MgLi2SiS4 (space group Aem2)
functional: PBEsol+D3
cell volume V: 626.1 Å³
number of atoms in the cell: 32

Sn2LaTaO6 (space group C2/m)
functional: SevenNet-l3i5+D3(BJ) (machine-learned potential)
cell volume V: 311.4 Å³
number of formula units Z: 2
volume per atom: 15.57 Å³

SiBiTe3 (space group R-3)
functional: HSE06+D3
cell volume V (hexagonal axes, 30 atoms): 1013 Å³
volume per atom: 33.75 Å³

Fe3NiBi8O16 (space group C2)
functional: PBE+U
cell volume V: 931.3 Å³
number of atoms in the cell: 56

Mn8N (space group Fm-3m)
functional: MACE-MPA-0 (machine-learned potential)
cell volume V (36 atoms): 387.8 Å³
volume per atom: 10.77 Å³

SrPdTe (space group I4_1md)
functional: PET-OMAD-S (machine-learned potential)
cell volume V: 317.7 Å³
number of atoms in the cell: 12

HfTiNb2Si4 (space group Pmmm)
functional: MACE-MPA-0 (machine-learned potential)
cell volume V: 127.3 Å³
number of atoms in the cell: 8
volume per atom: 15.91 Å³

Au2InBi2 (space group P6_3/mmc)
functional: GGA-PBEsol
cell volume V (Z = 2): 256.6 Å³